First-principles data

FeGaS7Sm3 in P6_3, hexagonal by r²SCAN (remark: 4f levels left out; 4f moments left out) → band-gap shift per unit pressure -14.8 meV/GPa, calculated band-gap deformation potential dE_g/d ln V 0.96 eV, calculated direct band gap deformation potential ∂Eg,dir/∂ln V 0.28 eV, fractional change in magnetic moment per fractional change in volume 0.15, bulk modulus −V(∂P/∂V) 64.8 GPa
BaSi2As2 in P42mc by r2SCAN+rVV10 → band-gap shift per unit pressure -33.9 meV/GPa, calculated band-gap deformation potential dE_g/d ln V 2.01 eV, calculated direct band gap deformation potential ∂Eg,dir/∂ln V 2.14 eV, bulk modulus −V(∂P/∂V) 59.4 GPa
FrI3Mg in P6_3/mmc, hexagonal by r2SCAN+rVV10 → band-gap shift per unit pressure -68.2 meV/GPa, calculated band-gap deformation potential dE_g/d ln V 1.04 eV, calculated direct band gap deformation potential ∂Eg,dir/∂ln V 0.73 eV, bulk modulus −V(∂P/∂V) 15.3 GPa
AgF6Ru in P-31c, trigonal by r²SCAN → band-gap shift per unit pressure -65.6 meV/GPa, calculated band-gap deformation potential dE_g/d ln V 1.08 eV, calculated direct band gap deformation potential ∂Eg,dir/∂ln V 1.21 eV, fractional change in magnetic moment per fractional change in volume 0.13, bulk modulus −V(∂P/∂V) 16.5 GPa
Hf2Se3Te in P-3m1, trigonal by r2SCAN+rVV10 → band-gap shift per unit pressure -79.5 meV/GPa, calculated band-gap deformation potential dE_g/d ln V 2.06 eV, calculated direct band gap deformation potential ∂Eg,dir/∂ln V 1.20 eV, bulk modulus −V(∂P/∂V) 25.9 GPa
α-O7P2Sn2 in P2_1/c, monoclinic by r²SCAN → band-gap shift per unit pressure -207 meV/GPa, calculated band-gap deformation potential dE_g/d ln V 4.56 eV, calculated direct band gap deformation potential ∂Eg,dir/∂ln V 4.94 eV, bulk modulus −V(∂P/∂V) 22.0 GPa
Ba3YScS6 in R-3c by r2SCAN+rVV10 → band-gap shift per unit pressure -17.0 meV/GPa, calculated band-gap deformation potential dE_g/d ln V 0.95 eV, calculated direct band gap deformation potential ∂Eg,dir/∂ln V 1.06 eV, bulk modulus −V(∂P/∂V) 55.7 GPa
Ba4OSb2 in I4mm, tetragonal by r2SCAN+rVV10 → band-gap shift per unit pressure -50.7 meV/GPa, calculated band-gap deformation potential dE_g/d ln V 1.87 eV, calculated direct band gap deformation potential ∂Eg,dir/∂ln V 1.87 eV, bulk modulus −V(∂P/∂V) 36.8 GPa